Q: What does PET-OMAD, quasi-harmonic to first order, at constant pressure (on a structure that the potential relaxed and DFT didn't) give for LiHgCd2 (Cmcm)?
A: The heat capacity at constant pressure at 300 K by a learned potential is 104.4 J/(mol K).

Q: What does a learned potential, quasi-harmonic to first order, at constant pressure, on a structure that the potential relaxed and DFT didn't give for TbNi2Ge2 (P4/nmm, tetragonal)?
A: The heat capacity at constant pressure at 300 K by a learned potential is 119.5 J/(mol K).